r²SCAN predicts that Mg3MnCo2 (space group Fd-3m, no. 227) has a conventional cell volume (Z = 16) of 1529 Å³.
r2SCAN+rVV10 gives θ-Al2Cu (space group I4/mcm, no. 140) a unit-cell volume of 171.8 Å³ and a number of formula units Z of 4.
r2SCAN+rVV10 predicts that TlTaH2Cl8 (space group P-1) has a unit cell volume (12 atoms) of 301.6 Å³.
r²SCAN gives Mo2RhPd (space group P4/mmm, no. 123) a volume of the conventional unit cell (4 atoms) of 58.96 Å³.